DFT results

Pm-3m LaAlO3(110) on P4/mmm TiAl(110)
functional: r²SCAN+rVV10
remark: an idealized interface; this method failed its lab check
inverse interface capacitance with relaxed ions: -1.8 m²/F
added equivalent oxide thickness with relaxed ions: -0.6 Å

Ti6NbAl5 (space group P2/m), at 8 GPa
functional: BLYP
density of states within about 0.4 eV of the Fermi level: 0.804 states/eV per atom

AsBi25O39 (space group P1, triclinic)
functional: HSE06
calculated band gap: 0.00 eV

tetragonal zirconia, substitutional Mo on the Zr site, in the growth limit that most favours this defect
functional: r²SCAN with HSE06 band edges
formation energy with Fermi level at valence band top (charge +2): -5.13 eV
formation energy with Fermi level at valence band top (charge +1): -2.23 eV
formation energy with Fermi level at valence band top (charge 0): 0.92 eV
formation energy with Fermi level at valence band top (charge -1): 6.01 eV
formation energy with Fermi level at valence band top (charge -2): 11.38 eV

barium strontium tungsten oxide Ba2SrWO6 (space group I4/m, tetragonal), (100) face, O-terminated, with O and Ba2SrWO2 beneath
functional: r²SCAN
surface energy: 0.87 J/m²

Cs2SeCl6 (space group Fm-3m), neutral Se interstitial, 36-atom cell
functional: PBEsol
remark: doubtful
net spin moment of the cell: 0.250 μB
largest spin moment on one atom: 0.042 μB

Y-Ir-Sn compound Y4IrSn3 (space group Pmm2, orthorhombic)
functional: r²SCAN
formation energy: -0.81 eV per atom

LuBi(BO3)2 (space group R-3)
functional: r²SCAN with spin–orbit coupling
valence spin splitting: 0.00 meV
valence spin splitting coefficient α: 0.00 eV Å
conduction spin splitting: 0.00 meV
conduction spin splitting coefficient α: 0.00 eV Å